Calculations on K2HfMoO6 (P4/mmm) with PET-OMat-S (machine-learned potential) yield a volume of the unit cell (10 atoms) of 133.9 Å³.
With DFT-PBE, we obtain for BaNi12B6 (R-3m) a cell volume V (hexagonal axes) of 607.1 Å³ and a number of formula units Z of 3.
With r²SCAN+rVV10, we obtain for Ba2IrO4 (I4/mmm) a unit cell volume (Z = 2) of 212.5 Å³.
With DFT-PBEsol, we obtain for Zr4RhCo3 (P4/mmm) a cell volume V (Z = 1) of 126.9 Å³ and a volume per atom of 15.86 Å³.
Calculations on MoCr3Al2C2 (P3m1) with DFT-HSE06 yield a volume of the unit cell (8 atoms) of 90.17 Å³ and a volume per atom of 11.27 Å³.
Calculations on CSi3 (Pmn2_1) with DFT (LDA) yield a cell volume of 114.2 Å³, a number of formula units Z of 2 and a volume per atom of 14.27 Å³.
Calculations on Fe2NiRh (Pmmm) with DFT-r2SCAN yield a unit-cell volume (Z = 1) of 49.80 Å³.
Calculations on epsilon-dititanium nitride with DFT-PBE yield a cell volume V of 74.60 Å³ and a number of formula units Z of 2.
With DFT-PBEsol, we obtain for TiW2C3 (P6_3/mmc) a cell volume (12 atoms) of 120.5 Å³.
Calculations on Pd5As3 (Pbam) with r²SCAN+rVV10 yield a unit cell volume (Z = 2) of 255.8 Å³ and a volume per atom of 15.99 Å³.
With DFT-r2SCAN, we obtain for Ce2Mg15Ni2 (Cmmm) a volume of the conventional unit cell (38 atoms) of 854.2 Å³.
With OFR2, we obtain for PaCo3 (Pm-3m) a volume of the unit cell of 53.28 Å³ and a number of atoms in the cell of 4.
With DFT-PBEsol, we obtain for Y4Au3Zn (P4/mmm) a unit cell volume of 177.7 Å³ and a number of formula units Z of 1.
With AM05, we obtain for wurtzite aluminum phosphide a volume of the unit cell of 82.10 Å³ and a number of formula units Z of 2.
With DFT-PBE, we obtain for GaAlSb2 (P-4m2) a volume of the unit cell of 120.5 Å³, a number of formula units Z of 1 and a volume per atom of 30.13 Å³.
With MS1, we obtain for Ti3AuN (Pm-3m) a unit cell volume of 69.86 Å³, a number of atoms in the cell of 5 and a volume per atom of 13.97 Å³.